First-principles data

Calculations on a-La-Al-Hf-Y-O-N (cation ratio La:Al:Hf:Y = 63:19:9:9, N/(N+O) = 0.32) with r2SCAN+rVV10 (remark: a learned potential made the glass; this method failed its lab check; its conductivities tend to be low) yield a thermal conductivity at 100 K from Allen-Feldman theory of 0.397 W/mK, a thermal conductivity at 150 K from Allen-Feldman theory of 0.522 W/mK, a thermal conductivity at 200 K from Allen-Feldman theory of 0.607 W/mK, a thermal conductivity at 250 K from Allen-Feldman theory of 0.664 W/mK, a thermal conductivity at 400 K from Allen-Feldman theory of 0.750 W/mK and a thermal conductivity at 500 K from Allen-Feldman theory of 0.774 W/mK.

Calculations on amorphous As50Sb20Te30 with r2SCAN+rVV10 (remark: a learned potential made the glass; this method failed its lab check; its conductivities tend to be low) yield a thermal conductivity at 600 K from Allen-Feldman theory of 0.159 W/mK.